compound & space group & system & method & remark & result \\
\hline
amorphous HfSiO4 & - & Pb on Hf's site, mean over sites & r²SCAN & the same calculation in HSE06 failed its lab check; a learned potential made the glass & ε(1+/0) − E$_{v}$ 0.07 eV; ε(0/1-) − E$_{v}$ 1.66 eV; ε(1-/2-) − E$_{v}$ 1.31 eV; ε(0/2-) − E$_{v}$ 1.49 eV \\
ZnSnSb2 & I-42d & Al on Sn's site & r2SCAN+rVV10 with HSE06 band edges & - & ε(0/1-) − E$_{v}$ 0.02 eV; E$_{c}$ − ε(0/1-) 0.56 eV \\
In$_{2}$Ag$_{2}$SeS$_{3}$ & #5 & N$_\text{S}$, 2b (0, 0.25, 0.5) & DD-RSH-CAM & - & ε(0/1-) − E$_{v}$ 0.80 eV; E$_{c}$ − ε(0/1-) 0.98 eV \\
amorphous Ge$_{33.33}$O$_{66.67}$ & - & Zn$_\text{Ge}$, averaged over sites & r²SCAN & the same calculation in HSE06 failed its lab check; a learned potential made the glass & ε(0/1-) − E$_{v}$ 1.94 eV; ε(1-/2-) − E$_{v}$ 2.07 eV; ε(0/2-) − E$_{v}$ 2.00 eV \\
calcium selenogallate (CaGa$_{2}$Se$_{4}$) & #70 & Ga$_\text{Se}$, Wyckoff position 32h (0.0, 0.09, 0.25) & r2SCAN with HSE06 band edges & further charges may be stable & ε(3+/2+) − E$_{v}$ 0.35 eV; E$_{c}$ − ε(3+/2+) 2.69 eV; ε(2+/1+) − E$_{v}$ 1.17 eV; E$_{c}$ − ε(2+/1+) 1.86 eV; ε(1+/1-) − E$_{v}$ 1.66 eV; E$_{c}$ − ε(1+/1-) 1.37 eV \\
zincblende SiGe & - & V$_\text{Si}$-B$_\text{Si}$ associate, chemically ordered alloy & r²SCAN & B_Si–v_Si(+1) can rearrange into a lower defect; B_Si–v_Si can rearrange into a lower defect & ε(1+/0) − E$_{v}$ -0.02 eV \\
CuPt-ordered Ga$_{2}$AsP & #160 & Si$_\text{Ga}$, Wyckoff site 3a, x = 0, y = 0, z = 0 & HSE06 & - & ε(1+/0) − E$_{v}$ 1.84 eV; E$_{c}$ − ε(1+/0) 0.01 eV \\
tilasite (CaMgAsO$_{4}$F) & - & Al$_\text{Mg}$ & HSE06 & - & ε(1+/1-) − E$_{v}$ 5.17 eV; E$_{c}$ − ε(1+/1-) 1.15 eV \\
CaC2O4 & Pmna & interstitial H & DD-RSH-CAM & - & ε(1+/0) − E$_{v}$ 5.53 eV; E$_{c}$ − ε(1+/0) 2.96 eV; ε(0/1-) − E$_{v}$ 5.71 eV; E$_{c}$ − ε(0/1-) 2.78 eV \\
AlCuP$_{2}$Se$_{6}$ & #146 & As$_\text{Se}$, 9b (0.03, 0.65, 0.98) & HSE06 & - & ε(1+/0) − E$_{v}$ 0.36 eV; E$_{c}$ − ε(1+/0) 1.91 eV; ε(0/1-) − E$_{v}$ 1.18 eV; E$_{c}$ − ε(0/1-) 1.08 eV \\
SnZnP$_{14}$ & #62 & Se$_\text{P}$, Wyckoff position 8d at (0.14, 0.05, 0.12) & DD-RSH-CAM & further charges may be stable & ε(1+/1-) − E$_{v}$ 1.42 eV; E$_{c}$ − ε(1+/1-) 0.46 eV \\
HP2-silicon disulfide & #14 & Si$_\text{S}$, reduced coordinates (0.41, 0.14, 0.58), position 4e & HSE06 & - & ε(2+/1+) − E$_{v}$ 0.97 eV; E$_{c}$ − ε(2+/1+) 2.89 eV; ε(1+/0) − E$_{v}$ 1.22 eV; E$_{c}$ − ε(1+/0) 2.64 eV; ε(0/1-) − E$_{v}$ 2.87 eV; E$_{c}$ − ε(0/1-) 0.99 eV \\